Simulation summary

compound, space group, system, expt., method, remark, result
Mg6SeS5, C2/m, N on Se's site, -, r2SCAN with HSE06 band edges, further charges may be stable, (0/-) thermodynamic transition level above the valence band edge 0.60 eV; (0/-) thermodynamic transition level below the conduction band edge 2.94 eV
Cu₄Pd₈Sr, "I4/mmm, tetragonal", -, -, r2SCAN, -, incompressibility 142 GPa
RuIr2, I4/mmm, -, -, r2SCAN, -, mean atoms-in-molecules (AIM) charge on Ru 0.30 e; mean atoms-in-molecules (AIM) charge on Ir -0.15 e
AgCuZnGeTe4, I-4, at 300 K, -, r2SCAN+rVV10, -, frequency at 50% cumulative lattice thermal conductivity for 100 nm grains 39 cm-1; frequency at 90% cumulative lattice thermal conductivity for 100 nm grains 87 cm-1
SnY₂Se₄(201̄) slab, "C2/m, monoclinic", "terminated by Se over Y, from the bulk band edges", -, r2SCAN+rVV10, -, E_vac − E_CBM 3.78 eV
lithium niobate (LiNbO₃), "Pm, monoclinic", "P_{O} defect (2-fold site), 1 out of 18", undoped LiNbO3 (R3c): optical gap = 3.78 eV, LAK, -, theoretical largest energy gap near the Fermi level 1.011 eV; theoretical gap between the highest occupied and lowest unoccupied levels 1.011 eV
Bi₂Sb₄O₈S, "P1̄, triclinic", -, -, MACE-MPA-0 (machine-learned potential), without LO-TO splitting, highest Γ-point phonon frequency 663 cm-1
Ga₃Ni₄Ba₂Ge, "P4̄m2, tetragonal", -, -, r2SCAN, -, Ba 5d projected DOS at the Fermi level (states/eV per Ba atom) 0.41; Ni 3d projected DOS at the Fermi level (states/eV per Ni atom) 0.72; Ga 4s projected DOS at the Fermi level (states/eV per Ga atom) 0.064; Ga 4p projected DOS at the Fermi level (states/eV per Ga atom) 0.51; Ge 4s projected DOS at the Fermi level (states/eV per Ge atom) 0.035; Ge 4p projected DOS at the Fermi level (states/eV per Ge atom) 0.57
Sn₃Au₁₁Pd₁₀, "P4mm, tetragonal", -, -, r2SCAN, -, theoretical band gap 0.00 eV
NiPt₃Mn₄, "P4/mmm, tetragonal", -, -, PBEsol, -, atomic volume 13.8 Å3/atom
Ca3Co2Cu2As4, P-3m1, -, -, r2SCAN, -, total magnetic moment per atom 0.00 μ_B/atom
Pnnm RuAs2(101) on I-42m Cu2CdSnTe4(001), -, -, -, r2SCAN+rVV10, -, work of separation W_sep 1.32 J m-2; closest atomic contact across the interface 2.51 angstrom; dipole potential step across the interface 0.05 eV
hexagonal lanthana, "P3̄m1, trigonal", "lanthanum-vacancy-assisted migration of lanthanum-site zinc, net charge -4", -, HSE06, "The guest and the vacancy have formal charges of one sign, so they may repel, and be kept together only by the definition", migration energy in the (0 0 1) plane 1.35 eV; max. ETS over solute jumps 0.57 eV
VY₆O₁₂, "R3̄, rhombohedral", -, -, r2SCAN, -, E_f -3.49 eV/atom
Ni₁₂Sc₂Si₇, "P3̄, trigonal", -, -, r2SCAN, -, atomic volume 12.2 Å3/atom
C₁₂H₁₂Br₂N₂Zn, "P1̄, triclinic", -, -, r2SCAN+rVV10, -, incompressibility 15 GPa